1. cubic TiRu3B [Pm-3m]: DFT-r2SCAN net magnetic moment 0.00 μB/formula unit